{"formula": "monoclinic AlICl6", "sg": "P21", "case": "magnesium at the aluminum position", "xc": "r2SCAN+rVV10 with HSE06 band edges", "number of unpaired electrons in the +1 charge state": 0.00, "number of unpaired electrons in the 0 charge state": 1, "number of unpaired electrons in the -1 charge state": 0.00}